r2SCAN+rVV10 gives ScS (100) [Fm-3m]/AlSb (110) [F-43m] a smallest cross-interface atomic separation of 2.91 Å and an interfacial dipole energy of -1.87 eV.